r2SCAN+rVV10 with HSE06 band edges gives a hydrogen interstitial (Hᵢ) in SeSi₂ (space group Cmcm) (in the growth that favours it most) a formation energy with Fermi level at valence band top (charge +1) of 1.41 eV and a formation energy with Fermi level at valence band top (charge -1) of 2.08 eV.
r2SCAN+rVV10 with HSE06 band edges gives interstitial H in SiS2 (space group P21/c) (in the growth that favours it most) a formation energy with Fermi level at valence band top (charge +1) of -0.32 eV, a formation energy with Fermi level at valence band top (charge 0) of 2.77 eV and a formation energy with Fermi level at valence band top (charge -1) of 4.43 eV.
r2SCAN+rVV10 with HSE06 band edges gives a hydrogen interstitial (Hᵢ) in ClGaTe (space group Pnnm) (in the growth that favours it most) a formation energy with Fermi level at valence band top (charge +1) of 0.27 eV and a formation energy with Fermi level at valence band top (charge -1) of 3.70 eV.
r2SCAN with HSE06 band edges gives a nitrogen-on-oxygen substitution (NO) in monoclinic O₃Sc₂ (site 2a at 0 0 0, in the growth that favours it most) (remark: further charges may be stable) a formation energy with Fermi level at valence band top (charge +3) of -1.68 eV, a formation energy with Fermi level at valence band top (charge +1) of 1.14 eV, a formation energy with Fermi level at valence band top (charge 0) of 2.23 eV and a formation energy with Fermi level at valence band top (charge -1) of 3.88 eV.
r2SCAN with HSE06 band edges predicts that a fluorine-on-sulfur substitution (FS) in Cu₂HgIn₂S₅ (space group Cm) (site 2a at 0.29 0 0.53, in the growth that favours it most) has a formation energy with Fermi level at valence band top (charge +1) of 0.70 eV, a formation energy with Fermi level at valence band top (charge 0) of 1.44 eV and a formation energy with Fermi level at valence band top (charge -1) of 2.42 eV.
r2SCAN+rVV10 with HSE06 band edges gives Co on Cd's site in Cd4TeSe3 (space group P-43m) (in the growth that favours it most) a formation energy with Fermi level at valence band top (charge +2) of 1.17 eV, a formation energy with Fermi level at valence band top (charge +1) of 0.52 eV, a formation energy with Fermi level at valence band top (charge 0) of 0.35 eV and a formation energy with Fermi level at valence band top (charge -1) of 2.18 eV.
r2SCAN+rVV10 with HSE06 band edges predicts that a native fluorine interstitial (Fᵢ) in AgBaFTe (space group P4/nmm) (in the growth that favours it most) has a formation energy with Fermi level at valence band top (charge +1) of 1.99 eV.
r2SCAN+rVV10 with HSE06 band edges predicts that Se vacancy in CdZn4Te4Se (space group Imm2) (in the growth that favours it most) has a formation energy with Fermi level at valence band top (charge +2) of 0.52 eV, a formation energy with Fermi level at valence band top (charge +1) of 1.44 eV, a formation energy with Fermi level at valence band top (charge 0) of 1.45 eV, a formation energy with Fermi level at valence band top (charge -1) of 3.08 eV, a formation energy with Fermi level at valence band top (charge -2) of 4.74 eV and a formation energy with Fermi level at valence band top (charge -3) of 7.51 eV.
r2SCAN with HSE06 band edges gives Si on P's site in SrGe2P2 (space group P42mc) (in the growth that favours it most) a formation energy with Fermi level at valence band top (charge 0) of 2.12 eV and a formation energy with Fermi level at valence band top (charge -1) of 2.47 eV.
r2SCAN with HSE06 band edges predicts that N on S's site in CuGePS (space group R3m) (in the growth that favours it most) has a formation energy with Fermi level at valence band top (charge 0) of 2.57 eV and a formation energy with Fermi level at valence band top (charge -1) of 2.62 eV.
r2SCAN+rVV10 with HSE06 band edges gives a tin-on-antimony substitution (SnSb) in stibioclaudetite (AsO₃Sb) (in the growth that favours it most) a formation energy with Fermi level at valence band top (charge 0) of 1.97 eV and a formation energy with Fermi level at valence band top (charge -1) of 3.62 eV.
r2SCAN with HSE06 band edges predicts that a native silicon interstitial (Siᵢ) in Al₂O₅Si (space group Pnnm) (in the growth that favours it most) has a formation energy with Fermi level at valence band top (charge +2) of -3.97 eV, a formation energy with Fermi level at valence band top (charge +1) of 0.69 eV, a formation energy with Fermi level at valence band top (charge 0) of 5.56 eV and a formation energy with Fermi level at valence band top (charge -1) of 10.75 eV.
r2SCAN with HSE06 band edges predicts that Ge vacancy in GeS2 (space group I-42d) (in the growth that favours it most) (remark: further charges may be stable) has a formation energy with Fermi level at valence band top (charge +2) of 0.19 eV, a formation energy with Fermi level at valence band top (charge +1) of 1.33 eV, a formation energy with Fermi level at valence band top (charge 0) of 1.90 eV, a formation energy with Fermi level at valence band top (charge -1) of 4.41 eV, a formation energy with Fermi level at valence band top (charge -2) of 6.64 eV and a formation energy with Fermi level at valence band top (charge -3) of 10.41 eV.
r2SCAN with HSE06 band edges predicts that P vacancy in B6P (space group R-3m) (in the growth that favours it most) has a formation energy with Fermi level at valence band top (charge +2) of 3.29 eV, a formation energy with Fermi level at valence band top (charge +1) of 3.07 eV, a formation energy with Fermi level at valence band top (charge 0) of 4.26 eV, a formation energy with Fermi level at valence band top (charge -1) of 5.62 eV, a formation energy with Fermi level at valence band top (charge -2) of 8.21 eV and a formation energy with Fermi level at valence band top (charge -3) of 11.59 eV.
r2SCAN+rVV10 with HSE06 band edges predicts that a fluorine-on-selenium substitution (FSe) in Cd₂MgSSe₂ (space group Cmc2₁) (in the growth that favours it most) (remark: further charges may be stable) has a formation energy with Fermi level at valence band top (charge +1) of 0.17 eV and a formation energy with Fermi level at valence band top (charge -1) of 4.07 eV.
r2SCAN with HSE06 band edges predicts that a silicon-on-nitrogen substitution (SiN) in HMgN (space group P6/m) (site 6k at 0.08 0.35 0.5, in equilibrium with the phases into which the crystal would decompose) (remark: further charges may be stable) has a formation energy with Fermi level at valence band top (charge +3) of 0.52 eV, a formation energy with Fermi level at valence band top (charge +2) of 2.32 eV, a formation energy with Fermi level at valence band top (charge +1) of 3.96 eV, a formation energy with Fermi level at valence band top (charge 0) of 5.84 eV and a formation energy with Fermi level at valence band top (charge -1) of 8.70 eV.